Calculated properties

| compound | space group | theory | remark | formation energy from the elements [eV atom⁻¹] |
|---|---|---|---|---|
| La3AlS6 | Cmc21 | r²SCAN+rVV10 | - | -2.23 |
| Mo3Si5B | Cmcm | DFT (r2SCAN) | - | -0.41 |
| L10 NiFe | P4/mmm | RPA@PBEsol | not the ground state; doubtful: it includes the strain energy of another functional's geometry | 0.04 |
| Ga2Ni2O5 | Pmma | r²SCAN+U | - | -1.76 |
| N3SrW | C2/c | DFT (r2SCAN) | - | -0.76 |
| LuRuZn2 | I4/mmm | PET-OMAD-S (machine-learned potential) | - | -0.30 |
| SnSi4Ge4C | Cm | DFT (r2SCAN) | - | 0.20 |
| Cl6NiPu | C2/m | r²SCAN+U+rVV10 | - | -1.61 |
| AuIn2Te | Pmn21 | r²SCAN+rVV10 | - | -0.24 |
| As2Ge4Te | R-3m | r²SCAN+D4 | - | 0.13 |
| PbTaSe2 | P-6m2 | DFT (r2SCAN) | - | -0.77 |
| AsTiV | P4/nmm | SOGGA | - | -0.48 |
| F9Mn2Tl3V | P-3m1 | r²SCAN+U | - | -2.59 |
| TaTiZn2 | P4/mmm | SCAN+rVV10 | doubtful: it includes the strain energy of another functional's geometry | -0.19 |
| MgNb2N4 | P4122 | DFT (r2SCAN) | - | -1.07 |
| Pr4SiBr6 | Pbam | r²SCAN+rVV10 | - | -1.82 |